Computed values

At the r2SCAN+rVV10 level, Bi4S2Se [R-3m] shows a volume of the conventional unit cell (hexagonal axes, Z = 3) of 611.7 Å³. At the HSE06 level, TaCoNi2 [P4/mmm] shows a volume of the unit cell of 47.02 Å³, a number of atoms in the cell of 4 and a volume per atom of 11.76 Å³. According to LDA, Hg4SeSTe2 [P4/mmm] has a unit cell volume of 194.0 Å³ and a number of formula units Z of 1. According to r2SCAN, Ga3HfIr4Y2 [P-4m2] has a conventional cell volume (10 atoms) of 187.2 Å³. According to MACE-MPA-0 (machine-learned potential), CdCoSe2 [Cm] has a cell volume of 195.0 Å³ and a number of formula units Z of 2. At the r2SCAN+rVV10 level, Cd2Hg3Te5 [R3m] shows a unit cell volume (hexagonal axes) of 1041 Å³ and a number of atoms in the cell of 30. At the SevenNet-0 (machine-learned potential) level, AlInN2 [P3m1] shows a volume of the unit cell (4 atoms) of 53.21 Å³ and a volume per atom of 13.30 Å³. At the LDA level, AsIn5Sb4 [P4/mmm] shows a unit cell volume of 244.4 Å³, a number of formula units Z of 1 and a volume per atom of 24.44 Å³. According to r2SCAN, Mg2Hf2(CN2)3N2 [R-3m] has a unit cell volume (hexagonal axes, Z = 3) of 531.9 Å³. At the r2SCAN level, HfTi5 [Amm2] shows a conventional cell volume of 218.0 Å³ and a number of atoms in the cell of 12. At the PET-OMat-S (machine-learned potential) level, PdS2Ta [R-3m] shows a conventional cell volume (hexagonal axes) of 217.1 Å³, a number of formula units Z of 3 and a volume per atom of 18.09 Å³. According to HSE06, SmIr2Ge2 [I4/mmm] has a unit cell volume of 185.2 Å³ and a number of atoms in the cell of 10. According to PBEsol, CsCl-type AlRh has a cell volume V of 26.25 Å³ and a number of atoms in the cell of 2. At the r2SCAN+D3(BJ) level, CSSeTa2 [Cm] shows a volume of the unit cell of 164.8 Å³ and a number of atoms in the cell of 10. At the PET-MAD-S 1.6 (machine-learned potential) level, AsGa2In4P5 [P3m1] shows a volume of the conventional unit cell of 292.0 Å³, a number of formula units Z of 1 and a volume per atom of 24.33 Å³. At the r2SCAN+rVV10 level, GeLa [Cmcm] shows a unit cell volume of 425.1 Å³, a number of atoms in the cell of 16 and a volume per atom of 26.57 Å³. According to rVV10, GeSe [Cmc21] has a unit cell volume of 218.8 Å³ and a number of formula units Z of 4. According to PBE, NaReO4 [P6222] has a cell volume of 378.0 Å³ and a number of formula units Z of 3. According to r2SCAN+rVV10, AuSnSb2 [Cmmm] has a volume of the unit cell of 203.2 Å³, a number of atoms in the cell of 8 and a volume per atom of 25.40 Å³. According to PET-MAD-S 1.6 (machine-learned potential), CdSSeZn [Cm] has a unit cell volume (16 atoms) of 383.6 Å³. At the MS-PBEl level, InTa3 [Pm-3n] shows a unit cell volume (Z = 2) of 147.1 Å³. According to PET-OMat-S (machine-learned potential), PbS [P63/mmc] has a volume of the conventional unit cell (4 atoms) of 109.8 Å³ and a volume per atom of 27.44 Å³. At the r2SCAN level, Al3C5Pb2Zr4 [R3m] shows a volume of the conventional unit cell (hexagonal axes, Z = 3) of 655.2 Å³ and a volume per atom of 15.60 Å³. According to PBE+D3(BJ), SSe3Sn2 [P3m1] has a unit-cell volume of 148.1 Å³, a number of formula units Z of 1 and a volume per atom of 24.68 Å³.